Computed values

When La5Ir6In11 (Cmmm) is calculated with r2SCAN meta-GGA, the ω_p is 2.67 eV, the rms electron group velocity at E_F is 3.99 ×10⁵ m/s, the λ × ρ_0 is 30.3 ×10⁻¹⁶ Ω m², the minimum plasma energy ħω_p is 1.30 eV, the largest intraband plasma frequency is 4.05 eV and the product of resistivity and electron mean free path along the most favourable axis is 14.0 ×10⁻¹⁶ Ω m².
We ran r²SCAN+rVV10 on Mg2I3Br (C2/m, #12) and found that its m_h* (∥ b) is 0.37 m₀, its m*_h,a is 2.3 m₀ and its m_h* (⊥ ab plane) is 30 m₀.
When FeH2P2O7 (C2/c, #15) (at a temperature of 600 K) is calculated with r²SCAN+U, the median MFP of heat-carrying phonons is 8.2 nm and the thermal-conductivity-weighted median phonon group velocity is 3.0 km s⁻¹.
We ran N12 on Fe5Si (C2/m, #12) and found that its net magnetic moment μ is 1.6 μ_B/atom.